Computed values

LaMnCoC<sub>2</sub> (space group I-4m2) was studied in r²SCAN, where its size of the Mn NMR quadrupolar coupling C<sub>Q</sub> equals 40.3 MHz, its highest-frequency Mn NQR line equals 12.1 MHz, its electric field gradient V<sub>zz</sub> at Co equals 1.58 ×10²¹ V/m², its Co-site field-gradient asymmetry parameter equals 0.00, its size of the Co NMR quadrupolar coupling C<sub>Q</sub> equals 16.1 MHz and its highest-frequency Co NQR line equals 3.44 MHz.
A Fe-for-In substitution in delafossite silver indium oxide (space group R-3m) (25% Fe substitution) was studied in MS1, where its net μ<sub>spin</sub> per cell equals 3 Bohr magnetons and its max. atomic spin moment m<sub>s</sub> equals 2.911 Bohr magnetons.